Computed values

NiCoS4 (space group P2/m) by r2SCAN+rVV10 → Ni 3d PDOS per atom integrated over occupied states 8.5, mean energy of the filled nickel 3d states measured from the Fermi level -2.89 eV, Co 3d PDOS per atom integrated over occupied states 7.6, mean energy of the filled cobalt 3d states measured from the Fermi level -1.93 eV, S 3p PDOS per atom integrated over occupied states 4.4, mean energy of the filled sulfur 3p states measured from the Fermi level -3.67 eV
Zr5Sb3O (space group P63/mcm) by r2SCAN → Zr 4d PDOS per atom integrated over occupied states 3.2, mean energy of the filled zirconium 4d states measured from the Fermi level -2.55 eV, Sb 5s PDOS per atom integrated over occupied states 1.4, mean energy of the filled antimony 5s states measured from the Fermi level -10.76 eV, Sb 5p PDOS per atom integrated over occupied states 3.5, mean energy of the filled antimony 5p states measured from the Fermi level -4.15 eV